Computed values

* TiMoRu2 (P4/mmm), +1.6% biaxial strain in the (100) plane: r²SCAN mean atomic volume 15 Å^3/atom
* P2S6Zn (C2/c, monoclinic), Co incorporated on the Zn sublattice: r2SCAN with HSE06 band edges (remark: further charges may be stable) zero-phonon transition energy for hole capture by the q = -1 defect 2.15 eV, dFC (hole capture, initial charge state -1) 0.30 eV, average vibrational quantum for hole capture by a center of charge -1 44 meV, lower bound on the electron–phonon coupling strength (Huang–Rhys S) for hole capture at defect charge -1 6.9, classical hole capture barrier (q = -1) 2.82 eV, vertical emission energy for radiative hole capture by the -1 state 1.85 eV
* Ir2Ni3Rh2 (C2/m, monoclinic): r2SCAN + spin-orbit coupling MAE/V 2.71 MJ/m³, magnetic anisotropy energy (MAE) 0.50 meV per magnetic atom, dimensionless magnetic hardness (κ) 5.08, BH_max limit 26 kJ/m³, spin magnetization 0.36 T
* Y0.75Ca0.25B6 (Pm-3m, cubic), random alloy: r²SCAN formation energy per atom -0.5 eV/atom
* La12O28Sb3Ta (C2/m, monoclinic): r2SCANh formation energy per atom -3.3 eV/atom
* AlLa3O6 (Cmc21, orthorhombic), electrons: r2SCAN + spin-orbit coupling peak τ-scaled power factor σS²/τ at 300 K 6.7 ×10¹⁰ W/(m K² s), peak τ-scaled power factor σS²/τ at 600 K 11 ×10¹⁰ W/(m K² s), peak τ-scaled power factor σS²/τ at 900 K 12 ×10¹⁰ W/(m K² s)
* La2Mo4O15 (P21/c, monoclinic), +1% biaxial strain in the (001) plane, other dimensions held: HSE06 theoretical minimum direct energy gap 4.724 eV
* AgAu2O4 (I41/a, tetragonal): r2SCAN and HSE06 frequency of the highest polar LO mode 672 cm-1
* B2Co5GaY2 (P4/mbm, tetragonal): r²SCAN magnetization 0.012 T, degree of spin polarisation at the Fermi energy 4 %
* K4Fe3GaO8 (Cc): LDA+U, by the generalised Bloch theorem generalized Bloch theorem (GBT) stabilization energy of a spin spiral with respect to the lowest-energy collinear configuration 8.3 meV per magnetic atom
* ordered YFe2Si1.5Ge0.5 (Amm2, orthorhombic), +1.2% biaxial strain in the (001) plane: PBEsol lowest optical phonon frequency at Γ (imaginary shown as negative) 117.3 cm-1
* zirconium molybdate (C2/m, monoclinic), antisite Zr on the Mo sublattice: r2SCAN+rVV10 with HSE06 band edges transition level (4+/3+) above Ev 1.27 eV, transition level (4+/3+) below Ec 3.01 eV, triple donor level (3+/2+) above Ev 1.38 eV, triple donor level (3+/2+) below Ec 2.90 eV, double donor level (2+/+) above Ev 1.73 eV, double donor level (2+/+) below Ec 2.56 eV
* C18H32CuN2O16 (P-1): r2SCAN+rVV10 absolute value of the nuclear quadrupole coupling constant of copper 92.1 MHz, Cu NQR frequency ν_NQR (highest line) 46.1 MHz
* NbSe6Ta2W (R3, rhombohedral): PBEsol D_calc 9.367 g/cm³, average nearest-neighbor distance 2.545 Å, a 5.995 Å, cell parameter along the c axis 19.01 Å, avg. NN distance at the Se site (4 neighbors) 2.568 Å
* (010) Ag5AuY6 surface (Cmmm, orthorhombic), outermost layer Ag, subsurface Y2Ag: r²SCAN work function φ 3.4 eV
* Mg2MnPd8 (C2/m): r²SCAN largest local spin moment inside an integration sphere 4.21 μ_B